{"compound": "barium orthovanadate (Ba₃V₂O₈)", "space_group": "R3̄m, #166", "method": "r2SCAN+D4", "highest Γ-point phonon frequency including LO-TO splitting [cm-1]": 938}
{"compound": "indium sesquitelluride (In₂Te₃)", "space_group": "I4₁md, #109", "system": "Inᵢ, Δμ at the growth limit of lowest defect ΔHf", "method": "r2SCAN+rVV10 with HSE06 band edges", "remark": "further charges may be stable", "defect formation energy ΔHD,q (q = +3, EF = EV) [eV]": 0.45, "defect formation energy ΔHD,q (q = +2, EF = EV) [eV]": 0.32, "defect formation energy ΔHD,q (q = +1, EF = EV) [eV]": 0.31, "defect formation energy ΔHD,q (q = 0, EF = EV) [eV]": 2.16}
{"compound": "ordered Hf₀.₆Zr₀.₂Ti₀.₂Se₂", "space_group": "Cm, #8", "system": "sheet, 2-layer stack", "method": "rVV10", "conduction band minimum below the vacuum level [eV]": 5.41}
{"compound": "YIr2Si4", "space_group": "Pnma", "method": "DFT (r2SCAN)", "reflectance (λ = 450 nm) [%]": 43, "reflectance (λ = 550 nm) [%]": 42, "reflectance (λ = 633 nm) [%]": 41, "reflectance (λ = 650 nm) [%]": 41}
{"compound": "NiFeO(PO₄)", "space_group": "Pnma, #62", "system": "absolute temperature 600 K", "method": "r2SCAN+U", "lattice thermal conductivity along the a axis [W/m-K]": 2.2, "κL along b [W/m-K]": 3.3, "lattice thermal conductivity along [001] [W/m-K]": 2.4}
{"compound": "LiSr₃Os₂O₉", "space_group": "P3̄m1, #164", "method": "DFT (r2SCAN)", "magnetization M [μ_B/atom]": 0.00}
{"compound": "Ba₆SnNb₄O₁₈", "space_group": "R3̄m, #166", "method": "DFT (r2SCAN)", "square root of the per-axis mean-square displacement (MSD) of Ba at 0 K [Å]": 0.036, "square root of the per-axis mean-square displacement (MSD) of Sn at 0 K [Å]": 0.028, "square root of the per-axis mean-square displacement (MSD) of Nb at 0 K [Å]": 0.032, "square root of the per-axis mean-square displacement (MSD) of O at 0 K [Å]": 0.060}
{"compound": "rhombohedral Ge₄As₂Te₇ (0001) covered by orthorhombic Nb₃B₄ (101)", "method": "r2SCAN+rVV10", "remark": "this method failed a lab check: work of separation", "ideal work of separation [J m⁻²]": 2.27}
{"compound": "MgFeP₄O₁₂", "space_group": "C2/c, #15", "method": "r2SCAN+U", "C44 [GPa]": 71.5, "C55 [GPa]": 42.5, "C66 [GPa]": 42.0, "C15 [GPa]": 5.3, "C25 [GPa]": -5.4, "C35 [GPa]": -0.1}
{"compound": "Ag₂BeGeO₄", "space_group": "I4̄, #82", "method": "DFT (r2SCAN)", "highest lattice vibrational frequency [cm-1]": 849, "highest long-wavelength LO phonon frequency ωLO [cm-1]": 849, "average phonon wavenumber [cm-1]": 363, "Debye temperature from the mean phonon frequency [K]": 696, "width of the largest phonon bandgap [cm-1]": 125, "ZPE [meV atom⁻¹]": 67.5}
{"compound": "Cs₂KSb₂Cl₉", "space_group": "P3̄m1, #164", "method": "r2SCAN+rVV10", "K NQCC (absolute value) [MHz]": 0.025, "highest ν_NQR(K) [MHz]": 0.013, "Vzz(Sb) [×10²¹ V/m²]": -4.66, "(Vxx − Vyy)/Vzz at the Sb site": 0.00, "Sb NQCC (absolute value) [MHz]": 61.2, "highest ν_NQR(Sb) [MHz]": 18.4}
{"compound": "Ga₂Al₅P₄As₃", "space_group": "R3m, #160", "method": "DFT-PBEsol", "cell volume per atom [A^3/atom]": 21.4}
{"compound": "Ir2PdZn6", "space_group": "P-31m", "method": "DFT (r2SCAN)", "Vzz(Pd) [×10²¹ V/m²]": -10.0, "(Vxx − Vyy)/Vzz at the Pd site": 0.00, "Pd NQCC (absolute value) [MHz]": 160, "highest ν_NQR(Pd) [MHz]": 47.9, "Vzz(Zn) [×10²¹ V/m²]": 3.49, "(Vxx − Vyy)/Vzz at the Zn site": 0.79}
{"compound": "Ti₄NbCo₅", "space_group": "P4/mmm, #123", "method": "DFT (r2SCAN)", "shear modulus G [GPa]": 84.9, "Young's modulus E [GPa]": 218, "Poisson coefficient": 0.28, "density [g/cm^3]": 7.07, "bulk modulus −V(∂P/∂V) [GPa]": 166, "universal elastic anisotropy index": 0.02}
{"compound": "Y₂MgSn", "space_group": "P4/mmm, #123", "method": "DFT (r2SCAN)", "magnetization M [μ_B/atom]": 0.00}
{"compound": "Zn₄P₆ON₁₂", "space_group": "I4̄3m, #217", "system": "Zn(N)", "method": "hybrid DFT (HSE06)", "remark": "further charges may be stable", "(+3/+1) charge transition level above the VBM [eV]": 2.28, "(+3/+1) charge transition level below the CBM [eV]": 2.36, "(+1/−1) charge transition level above the VBM [eV]": 2.97, "(+1/−1) charge transition level below the CBM [eV]": 1.67, "(−1/−3) charge transition level above the VBM [eV]": 4.55, "(−1/−3) charge transition level below the CBM [eV]": 0.08}
{"compound": "dysprosium(III) iodate (Dy(IO₃)₃)", "space_group": "P2₁/c, #14", "system": "Ca(Dy)", "method": "r2SCAN with HSE06 band edges", "full width at half maximum of the emission band at 300 K for electron capture at charge 0 [eV]": 0.75}
{"compound": "Si₂HI", "space_group": "P2₁, #4", "method": "r2SCAN+rVV10", "closest Si–H contact distance [Å]": 1.49, "first-neighbor distance r(Si–Si) [Å]": 2.34, "closest Si–I contact distance [Å]": 2.47}
{"compound": "NiVSbO₆", "space_group": "P3̄1c, #163", "method": "r2SCAN+U", "enthalpy of formation [eV per atom]": -1.72}
{"compound": "amorphous La2O3", "system": "P on O's site", "method": "hybrid DFT (HSE06)", "remark": "this method missed its lab check; a learned potential made the glass", "spread (1σ) across sites of the vertical defect level above Ev for charge 0 to +1 [eV]": 0.21, "spread (1σ) across sites of the vertical defect level above Ev for charge 0 to -1 [eV]": 0.20, "spread (1σ) across sites of the vertical defect level above Ev for charge -1 to 0 [eV]": 0.13}
{"compound": "aluminum orthovanadate (AlVO₄)", "space_group": "I4̄, #82", "method": "DFT (r2SCAN)", "largest ωLO among the polar modes [cm-1]": 1075}
{"compound": "BaMgBiF", "space_group": "P4/nmm, #129", "system": "Bi(F), Δμ at the growth limit of lowest defect ΔHf", "method": "r2SCAN+rVV10 with HSE06 band edges", "defect formation energy ΔHD,q (q = +1, EF = EV) [eV]": 3.47, "defect formation energy ΔHD,q (q = 0, EF = EV) [eV]": 4.05, "defect formation energy ΔHD,q (q = -1, EF = EV) [eV]": 5.20, "defect formation energy ΔHD,q (q = -2, EF = EV) [eV]": 6.81}
{"compound": "BaB₂Se₆", "space_group": "Cmce, #64", "system": "Hᵢ, Δμ at the growth limit of lowest defect ΔHf", "method": "r2SCAN with HSE06 band edges", "defect formation energy ΔHD,q (q = +1, EF = EV) [eV]": 0.67, "defect formation energy ΔHD,q (q = -1, EF = EV) [eV]": 2.26}
{"compound": "Y₃Mg₃CuZnAl", "space_group": "P6̄, #174", "method": "DFT (r2SCAN)", "absorption cross section per unit volume of a small sphere in water from 400 to 700 nm [μm²/μm³]": 24, "absorption cross section per unit volume of a small sphere in water from 700 to 1350 nm [μm²/μm³]": 5.1}